{"compound": "intermetallic Ca2Au3Sn2", "space_group": "C2/m", "method": "DFT-HSE06", "density of states within about 0.4 eV of the Fermi level [states/eV per atom]": 0.266}
{"compound": "platinum telluride (PtTe5)", "space_group": "C2/m", "method": "r2SCAN+rVV10", "states at the Fermi level per eV per atom of its element (Pt 5d)": 0.27, "states at the Fermi level per eV per atom of its element (Te 5s)": 0.019, "states at the Fermi level per eV per atom of its element (Te 5p)": 0.28}
{"compound": "Ag2BeSnS4", "space_group": "I-4", "system": "S vacancy, in the growth that favours it most", "method": "r2SCAN with HSE06 band edges", "formation energy with Fermi level at valence band top (charge +2) [eV]": 0.60, "formation energy with Fermi level at valence band top (charge +1) [eV]": 1.47, "formation energy with Fermi level at valence band top (charge 0) [eV]": 1.36}
{"compound": "Y2Fe3Ir2B4", "space_group": "Fmmm", "method": "DFT-r2SCAN", "states at Fermi level with spin-orbit coupling [per eV per atom]": 0.49, "cohesive energy with spin-orbit coupling [eV/atom]": 5.90}
{"compound": "CdZnTe (Cd fraction 0.886)", "space_group": "F-43m", "system": "disordered solid solution", "method": "DFT-HSE06", "calculated band gap with spin-orbit coupling [eV]": 1.37, "calculated gap bowing [eV]": 0.24}
{"compound": "rubidium potassium sodium chloride (Rb3K4NaCl8)", "space_group": "R-3m", "method": "r2SCAN+rVV10 shifted to the HSE06 gap", "refractive index at long wavelengths": 1.55, "electronic permittivity": 2.40, "refractive index at 589 nm": 1.57, "birefringence at long wavelengths": 0.000, "birefringence at 589 nm": 0.000, "Abbe number": 50}
{"compound": "non-crystalline Si33Te67", "method": "r2SCAN with HSE06's shift", "remark": "a learned potential made the glass", "refractive index at 1550 nm": 2.893}
{"compound": "Cs2ZnGe3S8", "space_group": "P2_1/c", "method": "revTPSS", "formation energy [eV/atom]": -0.8}